Computed values

Formula; Space group; System; Functional; Remark; Highest power factor over relaxation time (300 K) [×10¹⁰ W/(m K² s)]; Highest power factor over relaxation time (600 K) [×10¹⁰ W/(m K² s)]; Highest power factor over relaxation time (900 K) [×10¹⁰ W/(m K² s)]
La2GeI2; R-3m, #166; electron carriers; r2SCAN+SOC; The undoped crystal's own electrons and holes change the coefficient by 10 μV/K or more up to 10¹⁹ per cm³ at 600 K and up to 10²⁰ at 900 K, and the second set's often at heavier doping and lower temperature too. Those values hang on the gap, and on giving electrons and holes the same relaxation time. r2SCAN usually makes a gap too narrow. HSE06 gives these bands a gap of 0.60 eV; 21; 39; 55
ScIrF6; R-3, #148; hole carriers; r2SCAN+SOC; The holes are so heavy that they may hop rather than move in bands, which the calculation assumes; 7.1; 6.3; 4.8